Calculated properties

* TaN(10$\bar{1}$0) [P$\bar{6}$m2] contact on OsP$_{2}$(101): r²SCAN+rVV10 with HSE06 band edges (remark: this method failed a lab check: a barrier's change between two metals on one substrate) barrier height Φ$_{Bn}$ -0.0647 eV, barrier height Φ$_{Bp}$ 1.44 eV
* PdSi on Si(110), with segregated Au: r²SCAN with HSE06 band edges (remark: this method failed its lab check) barrier height Φ$_{Bn}$ 0.65 eV, barrier height Φ$_{Bp}$ 0.47 eV
* Fd-3m NdMg2(110) on Ia-3d Gd3Ga5O12(110): r²SCAN+rVV10 with HSE06 band edges (remark: this method failed a lab check: a barrier's change between two metals on one substrate; 4f levels left out) barrier height Φ$_{Bn}$ 1.02 eV, barrier height Φ$_{Bp}$ 4.18 eV
* Ge(001)/ZrAl$_{3}$ interface: r²SCAN with HSE06 band edges (remark: this method failed its lab check) barrier height Φ$_{Bn}$ 0.37 eV, barrier height Φ$_{Bp}$ 0.28 eV
* Pt$_{2}$Si(112) contact on rhombohedral BaTiO$_{3}$(11$\bar{2}$0): r²SCAN+rVV10 with HSE06 band edges (remark: this method failed a lab check: a barrier's change between two metals on one substrate) barrier height Φ$_{Bn}$ 0.19 eV, barrier height Φ$_{Bp}$ 3.48 eV
* NiB on GaN(10-10): r²SCAN with HSE06 band edges (remark: this method failed its lab check) barrier height Φ$_{Bn}$ 0.85 eV, barrier height Φ$_{Bp}$ 2.30 eV
* YC2 on GaN(000-1): r²SCAN with HSE06 band edges (remark: this method failed its lab check) barrier height Φ$_{Bn}$ 0.72 eV, barrier height Φ$_{Bp}$ 2.44 eV
* Zr2Si on InGaP2(001): r²SCAN with HSE06 band edges (remark: this method failed its lab check) barrier height Φ$_{Bn}$ 0.86 eV, barrier height Φ$_{Bp}$ 0.87 eV
* GaAs(110)/NiAs interface: r²SCAN with HSE06 band edges (remark: this method failed a lab check: a barrier's change between two contacts on one III–V crystal; this method failed a lab check: a barrier's change between two nitrides or other such compounds on Si or Ge) barrier height Φ$_{Bn}$ 0.61 eV, barrier height Φ$_{Bp}$ 0.61 eV; vs experimental value: NiAs on GaAs: Schottky barrier for electrons = 0.73 eV (film, (001) face, 1e+17 carriers per cm³, 298 K, effective barrier height, ideality factor 1.1, n-type Si-doped, MBE-grown NiAs, I-V)
* ZrSi$_{2}$(010) contact on PbZrO$_{3}$(001): r²SCAN+rVV10 with HSE06 band edges (remark: this method failed a lab check: a barrier's change between two metals on one substrate) barrier height Φ$_{Bn}$ 0.434 eV, barrier height Φ$_{Bp}$ 3.10 eV
* Si(110)/WSi$_{2}$ interface, with segregated Pd: r²SCAN with HSE06 band edges (remark: this method failed its lab check) barrier height Φ$_{Bn}$ 0.55 eV, barrier height Φ$_{Bp}$ 0.57 eV
* YF$_{3}$(001)/Rh(001) interface: r²SCAN+rVV10 with HSE06 band edges barrier height Φ$_{Bn}$ 4.84 eV
* Fm-3m HfN(100) on Fm-3m MgO(100): r²SCAN+rVV10 with HSE06 band edges (remark: this method failed a lab check: a barrier's change between two metals on one substrate) barrier height Φ$_{Bn}$ 1.89 eV, barrier height Φ$_{Bp}$ 4.80 eV
* ZrSe$_{2}$ monolayer on a Ta(110) electrode: r²SCAN+rVV10 with HSE06 band edges (remark: the sheet didn't stay whole; this method failed a lab check: a barrier's change between two contacts, against spectra) barrier height Φ$_{Bn}$ 0.444 eV, barrier height Φ$_{Bp}$ 0.598 eV
* hexagonal NbN(10$\bar{1}$0) contact on orthorhombic SrZrO$_{3}$(101), lattice match 3: r²SCAN+rVV10 with HSE06 band edges (remark: this method failed a lab check: a barrier's change between two metals on one substrate) barrier height Φ$_{Bn}$ 2.59 eV, barrier height Φ$_{Bp}$ 2.72 eV
* LaSn$_{3}$(110) contact on rhombohedral MoS$_{2}$(0001): r²SCAN+rVV10 with HSE06 band edges (remark: this method failed a lab check: a barrier's change between two metals on one substrate) barrier height Φ$_{Bn}$ 0.37 eV, barrier height Φ$_{Bp}$ 1.04 eV
* AlP(110)/Ni interface: r²SCAN with HSE06 band edges (remark: this method failed a lab check: a barrier's change between two contacts on one III–V crystal; this method failed a lab check: a barrier's change between two nitrides or other such compounds on Si or Ge) barrier height Φ$_{Bn}$ 0.751 eV, barrier height Φ$_{Bp}$ 1.51 eV
* IrGe(101) contact on BeO(10$\bar{1}$0): r²SCAN+rVV10 with HSE06 band edges (remark: this method failed a lab check: a barrier's change between two metals on one substrate) barrier height Φ$_{Bn}$ 5.17 eV, barrier height Φ$_{Bp}$ 4.43 eV
* LaH2 on c-BN(001): r²SCAN with HSE06 band edges (remark: this method failed its lab check) barrier height Φ$_{Bn}$ 3.87 eV, barrier height Φ$_{Bp}$ 1.91 eV
* Tm(10$\bar{1}$0) contact on PrOI(001): r²SCAN+rVV10 with HSE06 band edges (remark: this method failed a lab check: a barrier's change between two metals on one substrate; 4f levels left out) barrier height Φ$_{Bn}$ 0.717 eV, barrier height Φ$_{Bp}$ 3.60 eV
* NaTaO$_{3}$(001)/Cr(110) interface: r²SCAN+rVV10 with HSE06 band edges barrier height Φ$_{Bn}$ -0.0538 eV
* CuMnAs(001) contact on trigonal Si$_{3}$N$_{4}$(10$\bar{1}$0): r²SCAN+rVV10 with HSE06 band edges (remark: this method failed a lab check: a barrier's change between two metals on one substrate) barrier height Φ$_{Bn}$ 4.39 eV, barrier height Φ$_{Bp}$ 1.76 eV
* Si$_{2}$N$_{2}$O(110)/Zn(0001) interface: r²SCAN+rVV10 with HSE06 band edges barrier height Φ$_{Bn}$ 4.01 eV
* ZrRu(110) contact on Ga$_{2}$AsP(100) [zincblende (110)]: r²SCAN+rVV10 with HSE06 band edges (remark: this method failed a lab check: a barrier's change between two metals on one substrate) barrier height Φ$_{Bn}$ 0.81 eV, barrier height Φ$_{Bp}$ 0.95 eV
* Ga$_{0.6}$Si$_{0.4}$O$_{1.46}$N$_{0.16}$/4H-SiC interface: r²SCAN with hybrid band edges (remark: a learned potential made the glass; this method failed a lab check: barrier for electrons) conduction band lineup (insulator measured from the semiconductor) 0.354 eV
* Hf$_{0.7}$Zn$_{0.3}$O$_{1.7}$/4H-SiC interface: r²SCAN with hybrid band edges (remark: a learned potential made the glass; this method failed a lab check: barrier for electrons) conduction band lineup (insulator measured from the semiconductor) 0.491 eV
* Sc$_{0.5}$Si$_{0.5}$O$_{1.07}$N$_{0.46}$/GaN interface: r²SCAN with hybrid band edges (remark: a learned potential made the glass; this method failed a lab check: barrier for electrons) conduction band lineup (insulator measured from the semiconductor) 2.386 eV
* SiGe(110)/Ni$_{3}$B interface: r²SCAN with HSE06 band edges (remark: this method failed its lab check) barrier height Φ$_{Bn}$ 0.71 eV, barrier height Φ$_{Bp}$ 0.32 eV
* TiSe$_{2}$(0001) contact on MgI$_{2}$(0001): r²SCAN+rVV10 with HSE06 band edges (remark: this method failed a lab check: a barrier's change between two metals on one substrate) barrier height Φ$_{Bn}$ 2.86 eV, barrier height Φ$_{Bp}$ 1.27 eV
* Si$_{0.7}$B$_{0.3}$O$_{0.41}$N$_{0.96}$/4H-SiC interface: r²SCAN with hybrid band edges (remark: a learned potential made the glass; this method failed a lab check: barrier for electrons) conduction band lineup (insulator measured from the semiconductor) 2.341 eV
* Ti(10$\bar{1}$1) contact on MgGeAs$_{2}$(110): r²SCAN+rVV10 with HSE06 band edges (remark: this method failed a lab check: a barrier's change between two metals on one substrate) barrier height Φ$_{Bn}$ 0.372 eV, barrier height Φ$_{Bp}$ 1.14 eV
* RuO$_{2}$(110) contact on Ba$_{2}$PdF$_{6}$(100): r²SCAN+rVV10 with HSE06 band edges (remark: this method failed a lab check: a barrier's change between two metals on one substrate) barrier height Φ$_{Bn}$ 1.70 eV, barrier height Φ$_{Bp}$ 2.32 eV